crystal; space group; case; theory; transition level ε(2+/0) measured from the VBM [eV]; transition level ε(2+/0) measured down from the CBM [eV]; transition level ε(0/1−) measured from the VBM [eV]; transition level ε(0/1−) measured down from the CBM [eV]
Ba6SnNb4O18; R-3m; N replacing O, site multiplicity 18, Wyckoff letter h, frac. coords 0.16 0.84 0.69; r²SCAN with HSE06 band edges; 1.43; 3.33; 1.67; 3.09